Compound  Symmetry  Functional  L* value  Redness (a*)  CIELAB b*  CIELAB chroma
Ra₂ZnReO₆  Fm3̄m  r2SCAN  48  0.00  -8  8
Ca₅Mg₂Zn  Pbam  r2SCAN  87  1  7  7